r²SCAN predicts that Pd₁₆SiBi₇ (I4/mmm) has a cell volume (Z = 2) of 874.1 Å³.
PET-OMAD-S (machine-learned potential) gives AlSb (F-43m) a volume of the conventional unit cell of 233.2 Å³ and a number of atoms in the cell of 8.
r²SCAN gives TiNb₂Mo₃ (Cmm2) a unit cell volume of 198.2 Å³ and a number of formula units Z of 2.
RPBE+U predicts that tetragonal BaTiO3 (P4mm) has a unit-cell volume of 70.08 Å³ and a number of atoms in the cell of 5.